Nb2Ru5Si (#55), ruthenium-99 Mössbauer spectra | r²SCAN | mean IS (vs. metallic Ru): -0.13 mm/s
WMo2Ru5 (#42), ruthenium-99 Mössbauer spectra | r²SCAN | mean IS (vs. metallic Ru): 0.05 mm/s
ScZr4Ru5 (P4/mmm), 99Ru Mössbauer spectrum | r²SCAN | mean IS (vs. metallic Ru): -0.06 mm/s
MgHf2Ru5B2 (#127), ruthenium-99 Mössbauer spectra | r²SCAN | mean IS (vs. metallic Ru): -0.21 mm/s